DFT results

Within r²SCAN, Ac2MgS4 (#122) is found to have a cell volume (28 atoms) of 708.1 Å³ and a volume per atom of 25.29 Å³.
Y3Rh5Ga2 (P4/mbm) was studied in r²SCAN, where its cell volume equals 356.4 Å³ and its number of atoms in the cell equals 20.
Sr2ThIr8PbGe6Si2 (P4/mmm) was studied in r²SCAN, where its cell volume (20 atoms) equals 368.8 Å³.
Within PBE, LaIr2B2 (#139) is found to have a cell volume of 157.2 Å³, a number of atoms in the cell of 10 and a volume per atom of 15.72 Å³.
Within r²SCAN, Nd2Dy2Bi2O8BrCl (#99) is found to have a cell volume of 282.6 Å³ and a number of formula units Z of 1.
Sr4ZrSn3O12 (#83) was studied in rigid-ion Morse (force field), where its cell volume equals 271.4 Å³, its number of formula units Z equals 1 and its volume per atom equals 13.57 Å³.
Within PET-MAD-S 1.6+D3(BJ) (machine-learned potential), CuAg3Zn2Si2S8 (#5) is found to have a cell volume (Z = 2) of 627.9 Å³.
Within vdW-DF3-opt2, Al2PN (P4/mmm) is found to have a cell volume of 50.43 Å³, a number of formula units Z of 1 and a volume per atom of 12.61 Å³.
thorium nitride chloride (#129) was studied in r²SCAN, where its cell volume equals 117.2 Å³ and its number of formula units Z equals 2.
nickel (#225) was studied in PBEsol, where its cell volume equals 41.54 Å³ and its number of atoms in the cell equals 4.
MgZr3N4 (#194) was studied in PBEsol, where its cell volume (Z = 2) equals 184.5 Å³ and its volume per atom equals 11.53 Å³.
Nb3AsP2 (#8) was studied in PBEsol, where its cell volume (24 atoms) equals 385.5 Å³ and its volume per atom equals 16.06 Å³.
Within MACE-MPA-0 (machine-learned potential), InAlP2 (#156) is found to have a cell volume (4 atoms) of 94.23 Å³ and a volume per atom of 23.56 Å³.
Within r²SCAN, TlRa2SbO6 (Fm-3m) is found to have a cell volume (Z = 4) of 618.0 Å³.
Ta5Al (#12) was studied in r²SCAN, where its cell volume equals 213.1 Å³ and its number of atoms in the cell equals 12.
Mo2Co3Si4 (#44) was studied in SevenNet-l3i5 (machine-learned potential), where its cell volume equals 247.9 Å³ and its number of atoms in the cell equals 18.
Within PET-OMAD-S (machine-learned potential), SnGe2SiO8 (Cmmm) is found to have a cell volume of 231.8 Å³, a number of formula units Z of 2 and a volume per atom of 9.657 Å³.
Na3Ac2PuTe6 (C2/m) was studied in r2SCAN+rVV10, where its cell volume (24 atoms) equals 841.0 Å³.
Within PBEsol, Hf2AlSiGe (Cm) is found to have a cell volume (10 atoms) of 169.0 Å³.
palladium thiophosphate (#164) was studied in vdW-DF3-opt2, where its cell volume equals 295.1 Å³ and its number of atoms in the cell equals 13.
Within PBE, Fe2NiSn (#40) is found to have a cell volume of 219.7 Å³ and a number of formula units Z of 4.
beryllium silicon nitride (#19) was studied in HSE06, where its cell volume (16 atoms) equals 137.6 Å³.
Y8Ag2Ga (C2/m) was studied in MACE-MPA-0 (machine-learned potential), where its cell volume (Z = 2) equals 610.4 Å³.
Within PET-OMAD-S (machine-learned potential), ScTe (F-43m) is found to have a cell volume (Z = 4) of 264.9 Å³ and a volume per atom of 33.12 Å³.